compound & symmetry & system & method & remark & result \\
\hline
Al$_{4}$Fe$_{5}$In & P4/mmm & - & PBEsol+DMFT & - & largest screened d-shell local moment in the paramagnetic phase 1.382 Bohr magnetons; maximum instantaneous local moment of a d shell 2.062 Bohr magnetons; quasi-particle mass in units of the bare band mass 2.423 \\
K$_{3}$PuS$_{8}$Y$_{3}$ & R-3m & - & r²SCAN+rVV10 & - & magnetization M 0.3 μB per atom \\
BaK$_{2}$Ni$_{3}$O$_{6}$ & P-1 & temperature: 300 & Boltzmann equation in r²SCAN+U & without scattering by spins & r2SCAN+U direction-averaged lattice thermal conductivity κ$_{L}$ at room temperature 2.93 W/(m·K); lattice thermal conductivity along the least conductive direction at room temperature (BTE, r2SCAN+U) 1.38 W/(m·K); ratio of maximum to minimum directional lattice thermal conductivity at room temperature from the Boltzmann transport equation with r2SCAN+U 3.24 \\
In$_{4}$O$_{9}$Sc$_{2}$ & P-3c1 & oxygen self-interstitial & r²SCAN with HSE06 band edges & - & number of unpaired spins in charge state +2 2; number of unpaired spins in charge state +1 1; number of unpaired spins in charge state 0 0.00; number of unpaired spins in charge state -2 0.00 \\
(100) Ag$_{2}$HgI$_{2}$S surface & Cmc2$_{1}$ & slab thickness = 20.3 Å & r²SCAN & - & E$_{surf}$ 0.2 J/m2 \\
F$_{2}$Li$_{2}$O$_{6}$SeTe & Cm & - & SevenNet-l3i5+D3(BJ) (machine-learned potential) & - & bulk elastic modulus 21 GPa \\
Cl$_{2}$ORu & Immm & - & r²SCAN+rVV10 & - & intralayer electron effective mass 0.32 mₑ; electron density-of-states effective mass 6.5 mₑ; conduction-band effective DOS at room temperature 4.2e+20 per cm³; ΔE to next CB (same spin) 0.00 eV; hole effective mass m$_{p}$* 0.56 mₑ; effective mass of holes within the layers 0.38 mₑ \\
CdMg$_{2}$S$_{4}$Zn & Pmn2$_{1}$ & temperature: 300 & Boltzmann equation in r²SCAN+rVV10 & - & average lattice thermal conductivity at room temperature from the Boltzmann transport equation with r2SCAN 7.66 W/(m·K); lattice thermal conductivity along the least conductive direction at room temperature (BTE, r2SCAN) 6.26 W/(m·K); κ$_{L}$ anisotropy (max/min) at room temperature from the r²SCAN phonon BTE 1.47; mode-averaged phonon linewidth normalized by frequency at room temperature in r2SCAN with van der Waals corrections 1.3 %; coherence fraction κ$_{C}$/(κ$_{P}$ + κ$_{C}$) at room temperature in vdW-corrected r2SCAN 1.89 % \\
BaSe$_{4}$TlV & P2$_{1}$/m & - & r²SCAN+rVV10 & - & 6s-projected electron count per Tl site in the occupied bands 1.9; barycentre of the filled part of the Tl 6s band referenced to the valence band edge E$_{v}$ -4.22 eV; 6p-projected electron count per Tl site in the occupied bands 0.9; 5p-projected electron count per Ba site in the occupied bands 6.0; barycentre of the filled part of the Ba 5p band referenced to the valence band edge E$_{v}$ -12.52 eV; 3d-projected electron count per V site in the occupied bands 3.8 \\
Ca$_{6}$GeO$_{8}$ & Fm-3m & - & r²SCAN & without LO-TO splitting & highest phonon wavenumber at q = 0 (without LO–TO splitting) 535 cm-1 \\
CrO$_{8}$Rb$_{3}$V$_{2}$ & P-3m1 & - & r²SCAN+U & - & spacing between the uppermost valence band and the next one of like spin 0.07 eV \\
hcp Cd & - & - & PBEsol & - & frequency of the lowest Γ-point optical mode (negative values denote imaginary frequencies) 37.98 cm-1 \\
Sc2Nb4In3C3 & C2/c & - & r²SCAN & - & average Bader volume per Sc atom 10.6 Å³; average Bader volume per Nb atom 15.0 Å³; average Bader volume per In atom 26.0 Å³; average Bader volume per C atom 13.1 Å³ \\
BrMoSe$_{4}$ & P-1 & - & r²SCAN+rVV10 & - & hull distance 0.0 meV/atom; E$_{coh}$ per atom 3.49 eV/atom; ρ 5.36 g/cm3 \\
AlIr$_{3}$La$_{2}$ & R-3m & - & r²SCAN & - & DOS at the Fermi level 0.34 per eV per atom \\
(001) Au$_{2}$InSc surface & P4/mmm & slab: large & BEEF-vdW, on RPBE's structures & - & energy of adsorption E$_{ad}$ of hydrogen at the BEEF-vdW level 0.15 eV; energy of adsorption E$_{ad}$ of sulfur at the BEEF-vdW level -0.94 eV; BEEF-vdW adsorption energy difference (H minus S) 1.09 eV \\
La$_{2}$O$_{6}$ScTl & P2$_{1}$/c & - & r²SCAN & - & 4f-projected electron count per La site in the occupied bands 0.2; barycentre of the filled part of the La 4f band referenced to the valence band edge E$_{v}$ -1.42 eV; 3d-projected electron count per Sc site in the occupied bands 1.2; barycentre of the filled part of the Sc 3d band referenced to the valence band edge E$_{v}$ -2.18 eV; 2p-projected electron count per O site in the occupied bands 4.9; barycentre of the filled part of the O 2p band referenced to the valence band edge E$_{v}$ -1.66 eV \\
(101) AsRh$_{2}$Sn surface & Pmn2$_{1}$ & - & r²SCAN & - & E$_{surf}$ 1.3 J/m2 \\
Au2B2Se3S & C2 & - & r²SCAN shifted to the HSE06 gap & - & theoretical absorption onset relative to the band gap 0.50 eV; photon energy hν at the 10 per micron onset of direct absorption 2.86 eV; direct contribution to the absorption coefficient at 589 nm 0.64 per μm; ideal solar cell efficiency η (thickness L = 0.5 μm, direct absorption) 17.0 % \\
BIrO$_{3}$ & R-3c & - & RS-DDH & - & lowest photon energy hν with α ≥ 10 μm⁻¹ 3.353 eV; reflectivity R(λ = 589 nm) 16.97 %; refractive index at 589 nm 2.401; extinction coefficient k at 589 nm 0.000; refractive index at 193 nm 2.191; extinction coefficient k at 193 nm 0.131 \\
SeTeTi & C2/m & - & r²SCAN+rVV10 & - & frequency of the lowest Γ-point optical mode (negative values denote imaginary frequencies) 83.35 cm-1 \\
Al$_{2}$Cs$_{2}$H$_{6}$O$_{7}$ & Aea2 & - & HSE06 & - & theoretical direct gap E$_{g}$^dir 6.37 eV; theoretical band gap in the presence of spin-orbit coupling 6.37 eV \\
Cu3NbTeSe3 & R3m & - & r²SCAN & - & hull distance 0.0 meV/atom; E$_{coh}$ per atom 4.04 eV/atom; ρ 5.69 g/cm3; formation energy per atom including spin-orbit coupling -0.543 eV/atom \\
HgSnSe & R3m & - & r²SCAN+rVV10 & - & electron density-of-states effective mass 1.1 mₑ; conduction-band effective DOS at room temperature 3e+19 per cm³; E$_{CB2}$ − E$_{CB1}$ 1.01 eV; hole effective mass m$_{p}$* 0.77 mₑ; density of states effective mass of holes 5.0 mₑ; 300 K effective density of valence-band states N$_{V}$ 2.8e+20 per cm³ \\
(01-12) Bi$_{2}$O$_{12}$S$_{3}$ surface & R-3 & top layer O, then O, O, O and 2 S & r²SCAN & - & Δz of surface O (positive away from the slab center) -0.34 angstrom \\
Ba$_{2}$O$_{3}$Zn & Immm & -1% [100] uniaxial strain & r²SCAN & doubtful & reciprocal of the direction-averaged inverse hole effective mass 1.662 mₑ \\
β-Ga$_{2}$O$_{3}$(100)/Pd$_{2}$Si interface & - & - & r²SCAN with HSE06 band edges & this method failed its lab check & n-type SBH 0.60 eV; p-type SBH 3.58 eV \\
(100) CaRh$_{2}$Ta surface & P4/mmm & top layer half a plane of Rh, then CaTa & r²SCAN & - & mean of the two principal surface stresses (tension positive) 0.9 N/m \\
AgAlMg$_{2}$S$_{4}$ & I-42m & - & r²SCAN & - & rms atomic displacement of silver per Cartesian direction at 298 K 0.157 angstrom; rms atomic displacement of magnesium per Cartesian direction at 298 K 0.114 angstrom; rms atomic displacement of aluminum per Cartesian direction at 298 K 0.098 angstrom; rms atomic displacement of sulfur per Cartesian direction at 298 K 0.106 angstrom \\
Cu$_{4}$Ni$_{2}$PtRh & Fmm2 & - & AM05 & doubtful: it includes the strain energy of another functional's geometry & formation enthalpy 0.0 eV/atom \\
amorphous 62.2SiO$_{2}$–26.7GeO$_{2}$–11.1Al$_{2}$O$_{3}$ (mol%) & - & - & r²SCAN+rVV10 & a learned potential made the glass & c$_{v}$ (harmonic, 100 K) 0.252 J/(g K); c$_{v}$ (harmonic, 150 K) 0.386 J/(g K); c$_{v}$ (harmonic, 200 K) 0.496 J/(g K); c$_{v}$ (harmonic, 250 K) 0.587 J/(g K); c$_{v}$ (harmonic, 300 K) 0.662 J/(g K); c$_{v}$ (harmonic, 400 K) 0.774 J/(g K) \\
Zr4AuGe & I422 & - & HSE06 & - & average volume per atom 21 Å3/atom \\